r2SCAN+rVV10 with HSE06 band edges predicts that a monoclinic Y2SiO5(20-1)/monoclinic Nb2O5(001) heterostructure has a band offset VBM(film) − VBM(substrate) of 0.0569 eV and a band offset CBM(film) − CBM(substrate) of 2.51 eV.